{"compound": "NbCr₂SeS₅", "space_group": "Cm", "method": "HSE06 hybrid DFT", "remark": "another spin order may be lower", "total spin moment per formula unit [μB]": 5.27}
{"compound": "Ag3TaTe4", "space_group": "P-43m", "method": "r2SCAN meta-GGA", "magnetic moment [μB/formula unit]": 0.00}
{"compound": "CsRbSrSi₄", "space_group": "P2₁", "method": "r2SCAN meta-GGA", "magnetic moment [μB per formula unit]": 0.00}
{"compound": "Ta2Fe3Ga", "space_group": "P63/mmc", "method": "revTPSS", "remark": "other calculations of this phase find no net moment", "total spin moment [μB/formula unit]": 4.74}